Simulation summary

When LaMgAuAg (#160) is calculated with MACE-MPA-0 (machine-learned potential), the elastic constant C44 is 28.45 GPa, the Poisson's ratio (Hill average) is 0.327, the longitudinal speed of sound in a polycrystal is 3.365 km/s, the transverse speed of sound in a polycrystal is 1.706 km/s and the elastic Debye temperature is 197.0 K.

We ran r²SCAN on CuNb2CS2 (#156) and found that its shear modulus is 77 GPa and its Young's modulus is 199 GPa.